Computed values

## Ba3O12PbSn4 (space group Pmm2, no. 25)
DFT-PBE results
conventional cell volume: 298.6 Å³
number of formula units Z: 1
volume per atom: 14.93 Å³

## sodium hydrosulfide (space group Pmc21, no. 26)
DFT (LDA) results
conventional cell volume: 236.6 Å³
number of atoms in the cell: 12

## Sr3HfTiO7 (space group I4mm)
DFT-PBEsol results
conventional cell volume (Z = 2): 328.5 Å³

## KNaO6Ta2 (space group R3m, no. 160)
DFT-r2SCAN results
conventional cell volume (hexagonal axes, 30 atoms): 375.3 Å³
volume per atom: 12.51 Å³

## AsMgTl (space group P21/m, no. 11)
DFT-r2SCAN results
conventional cell volume (Z = 2): 153.7 Å³

## O6PbSrTi2 (space group Pmm2, no. 25)
MACE-MPA-0 (machine-learned potential) results
conventional cell volume (Z = 1): 140.6 Å³
volume per atom: 14.06 Å³

## O8Si2TiZr (space group Cmm2, no. 35)
DFT-r2SCAN results
conventional cell volume: 231.4 Å³
number of formula units Z: 2
volume per atom: 9.642 Å³

## beta-gallium(III) selenide
PET-MAD-S 1.6 (machine-learned potential) results
conventional cell volume (Z = 4): 504.1 Å³
volume per atom: 25.21 Å³

## Y2BrCl2 (space group C2/m)
HSEsol results
conventional cell volume: 525.8 Å³
number of formula units Z: 4
volume per atom: 26.29 Å³

## FeNi3 (space group I4/mmm, no. 139)
DFT (LDA) results
conventional cell volume (Z = 2): 81.78 Å³
volume per atom: 10.22 Å³

## MgZnO2 (space group P3m1)
DFT-PBEsol results
conventional cell volume: 47.33 Å³
number of formula units Z: 1

## FrLaO2 (space group P63/mmc, no. 194)
DFT-HSE06 results
conventional cell volume: 173.9 Å³
number of atoms in the cell: 8

## NaSnGaF6 (space group P312)
DFT-PBEsol results
conventional cell volume: 129.7 Å³
number of formula units Z: 1

## C4OS5 (space group P21, no. 4)
r2SCAN+D4 results
conventional cell volume: 373.8 Å³
number of atoms in the cell: 20

## Cd5S2Se4Zn (space group P31m, no. 157)
Stillinger-Weber (force field) results
conventional cell volume: 310.3 Å³
number of formula units Z: 1

## ZrSiO4 (space group P2)
DFT-PBEsol results
conventional cell volume (18 atoms): 340.1 Å³
volume per atom: 18.89 Å³

## GeSi2 (space group P43212, no. 96)
DFT-r2SCAN results
conventional cell volume: 228.9 Å³
number of atoms in the cell: 12
volume per atom: 19.08 Å³

## AgCuSn2 (space group Pnnm, no. 58)
RPBE results
conventional cell volume: 179.2 Å³
number of atoms in the cell: 8

## sodium thioantimonite (space group R3c, no. 161)
r2SCAN+rVV10 results
conventional cell volume (hexagonal axes, 42 atoms): 952.6 Å³

## Ba2CuNi3P8 (space group P-4m2, no. 115)
PET-OMat-S (machine-learned potential) results
conventional cell volume: 254.3 Å³
number of atoms in the cell: 14

## S8Sc3Y4 (space group R-3m, no. 166)
DFT-r2SCAN results
conventional cell volume (hexagonal axes, 45 atoms): 932.0 Å³

## Ge3P2As (space group C2/m)
PET-OMAD-S (machine-learned potential) results
conventional cell volume: 498.5 Å³
number of atoms in the cell: 24

## InPd (space group C2/m, no. 12)
DFT-HSE06 results
conventional cell volume: 374.4 Å³
number of atoms in the cell: 20

## FeIrMnO6 (space group P42nm, no. 102)
DFT-r2SCAN results
conventional cell volume: 180.4 Å³
number of atoms in the cell: 18
volume per atom: 10.02 Å³

## MnSnTe4Tl2 (space group I-42m, no. 121)
r2SCAN+rVV10 results
conventional cell volume: 513.0 Å³
number of formula units Z: 2

## Au2Ga2Sr (space group P4/nmm, no. 129)
MACE-MPA-0 (machine-learned potential) results
conventional cell volume: 223.0 Å³
number of formula units Z: 2

## PbSnTi4 (space group P-6m2, no. 187)
DFT-r2SCAN results
conventional cell volume (Z = 1): 111.6 Å³
volume per atom: 18.60 Å³

## NbNi5 (space group C2/m)
DFT-HSE06 results
conventional cell volume (Z = 2): 137.4 Å³

## YbHgSn (space group P63mc)
DFT-r2SCAN results
conventional cell volume (6 atoms): 154.4 Å³

## PbGeAs2 (space group I-42d)
DFT (LDA) results
conventional cell volume (16 atoms): 400.0 Å³
volume per atom: 25.00 Å³

## BaSrCu2O4 (space group P4/mmm)
r2SCAN+U results
conventional cell volume (8 atoms): 113.1 Å³
volume per atom: 14.14 Å³

## zinc-blende Sn0.5Ge0.5
r2SCAN+rVV10 results
conventional cell volume: 228.1 Å³
number of atoms in the cell: 8